First-principles data

According to r2SCAN, the (010) surface of NaSrBO3 in P21/c (ending in Na over O) has an occupied surface-state energy referenced to the valence band top of 0.36 eV and a mean tensile surface stress (τ_11 + τ_22)/2 of 0.4 N/m. According to r2SCAN+rVV10, the (100) facet of BaBiFMn in P4/nmm (BaBiFMn termination above BaBiFMn) has an occupied surface-state energy referenced to the valence band top of 0.27 eV and a mean tensile surface stress (τ_11 + τ_22)/2 of 0.0 N/m. According to r2SCAN, the (0001) facet of InLaO6Te in P-31c (half a layer of La termination above 3 O) has an occupied surface-state energy referenced to the valence band top of 0.31 eV and a mean tensile surface stress (τ_11 + τ_22)/2 of -1.3 N/m. According to r2SCAN+rVV10, the (130) facet of BaPdS2 in Cmcm (S termination above BaS) has an occupied surface-state energy referenced to the valence band top of 0.30 eV and a mean tensile surface stress (τ_11 + τ_22)/2 of 0.2 N/m. At the r2SCAN level, the (101) facet of BaCaO7V2 in Pnma (half a layer of O termination above O, VO, O, BaVO2, half a layer of O and O) shows an occupied surface-state energy referenced to the valence band top of 1.70 eV, an unoccupied surface-state position below the conduction band edge of 0.21 eV and a mean tensile surface stress (τ_11 + τ_22)/2 of 0.4 N/m. At the r2SCAN+rVV10 level, the (001) facet of S2SnSr in P2_1/c (S termination above Sn) shows an occupied surface-state energy referenced to the valence band top of 0.13 eV, an unoccupied surface-state position below the conduction band edge of 0.24 eV and a mean tensile surface stress (τ_11 + τ_22)/2 of 0.4 N/m. According to r2SCAN+rVV10, the (001) surface of BaSe3 in P-421m (ending in 2 Se over Se) has an occupied surface-state energy referenced to the valence band top of 0.39 eV, an unoccupied surface-state position below the conduction band edge of 0.16 eV and a mean tensile surface stress (τ_11 + τ_22)/2 of 0.9 N/m. According to r2SCAN, the (100) facet of monoclinic caesium hydrogen sulphate (O termination above O and Cs) has an occupied surface-state energy referenced to the valence band top of 0.20 eV and a mean tensile surface stress (τ_11 + τ_22)/2 of 0.3 N/m. At the r2SCAN level, the (0001) facet of GaO3Rh in R-3 (Ga termination above 3 O) shows an occupied surface-state energy referenced to the valence band top of 0.38 eV and a mean tensile surface stress (τ_11 + τ_22)/2 of -1.9 N/m. According to r2SCAN, the (110) facet of AlMgO5P in P2_1/c (O termination above O, O and P) has an occupied surface-state energy referenced to the valence band top of 2.23 eV, an unoccupied surface-state position below the conduction band edge of 0.49 eV and a mean tensile surface stress (τ_11 + τ_22)/2 of 1.3 N/m. At the r2SCAN level, the (001) facet of Hf2O7Sr3 in Ccce (2 O termination above Sr3Hf2O3) shows an occupied surface-state energy referenced to the valence band top of 0.25 eV, an unoccupied surface-state position below the conduction band edge of 0.43 eV and a mean tensile surface stress (τ_11 + τ_22)/2 of 0.6 N/m. At the r2SCAN level, the (111) surface of Sr2AlSbO6 in Fm-3m (ending in half a plane of Al over SrO3) shows an occupied surface-state energy referenced to the valence band top of 0.43 eV, an unoccupied surface-state position below the conduction band edge of 0.35 eV and a mean tensile surface stress (τ_11 + τ_22)/2 of -2.6 N/m. According to r2SCAN, the (100) surface of ZrCoBi in F-43m (ending in half a plane of Co over ZrBi) has an occupied surface-state energy referenced to the valence band top of 0.70 eV, an unoccupied surface-state position below the conduction band edge of 0.33 eV and a mean tensile surface stress (τ_11 + τ_22)/2 of 0.4 N/m. At the r2SCAN+rVV10 level, the (331) facet of antifluorite dipotassium telluride (K termination above Te) shows an occupied surface-state energy referenced to the valence band top of 0.41 eV and a mean tensile surface stress (τ_11 + τ_22)/2 of 0.1 N/m. According to r2SCAN, the (101) facet of BaO5Pr2Zn in I4/mcm (half a layer of O termination above Pr) (remark: 4f levels left out) has an occupied surface-state energy referenced to the valence band top of 0.13 eV, an unoccupied surface-state position below the conduction band edge of 0.46 eV and a mean tensile surface stress (τ_11 + τ_22)/2 of -0.3 N/m. At the r2SCAN level, the (110) facet of olivine GeNaO4Y (2 O termination above GeO2) shows an occupied surface-state energy referenced to the valence band top of 1.66 eV, an unoccupied surface-state position below the conduction band edge of 0.60 eV and a mean tensile surface stress (τ_11 + τ_22)/2 of -0.5 N/m. According to r2SCAN, the (01-11) facet of caesium hexafluorohafnate in P-3m1 (2 F termination above F) has an occupied surface-state energy referenced to the valence band top of 0.18 eV and a mean tensile surface stress (τ_11 + τ_22)/2 of 0.2 N/m. According to r2SCAN+U, the (001) facet of Mg2O4V in I4_1/amd (half a layer of Mg2O4 termination above V and Mg2O4) has an occupied surface-state energy referenced to the valence band top of 0.13 eV, an unoccupied surface-state position below the conduction band edge of 0.24 eV and a mean tensile surface stress (τ_11 + τ_22)/2 of -1.7 N/m. According to r2SCAN+rVV10, the (110) facet of Mg4MnSeTe4 in I-4 (half a layer of Mn termination above Te) has an occupied surface-state energy referenced to the valence band top of 1.50 eV and a mean tensile surface stress (τ_11 + τ_22)/2 of 0.1 N/m. At the r2SCAN level, the (110) facet of spinel MnSc2Se4 (half a layer of Se termination above half a layer of Sc, half a layer of Se and MnScSe2) shows an occupied surface-state energy referenced to the valence band top of 0.43 eV and a mean tensile surface stress (τ_11 + τ_22)/2 of -0.1 N/m. According to r2SCAN, the (010) facet of Ba3CF7O3Sc in Cmcm (half a layer of F termination above C) has an occupied surface-state energy referenced to the valence band top of 1.73 eV and a mean tensile surface stress (τ_11 + τ_22)/2 of 0.2 N/m. According to r2SCAN, the (110) facet of elpasolite Cs2F6InNa (2 F termination above Cs2NaInF2) has an occupied surface-state energy referenced to the valence band top of 0.78 eV and a mean tensile surface stress (τ_11 + τ_22)/2 of 0.0 N/m. At the r2SCAN level, the (111) facet of O7Sc2Zr2 in C2/m (O termination above O and Sc) shows an occupied surface-state energy referenced to the valence band top of 0.23 eV and a mean tensile surface stress (τ_11 + τ_22)/2 of 1.4 N/m. At the r2SCAN+rVV10 level, the (210) facet of ordered Mg0.75Cd0.25Se in P-43m (half a layer of Mg termination above 2 Se) shows an occupied surface-state energy referenced to the valence band top of 0.45 eV and a mean tensile surface stress (τ_11 + τ_22)/2 of 0.4 N/m.